Calculated properties

crystal, symmetry, case, theory, lattice thermal conductivity (a) [W/(m K)], lattice thermal conductivity (b) [W/(m K)], lattice thermal conductivity (c) [W/(m K)]
K2SnSe3, P-1, at 300 K, r²SCAN+rVV10, 0.61, 0.59, 0.67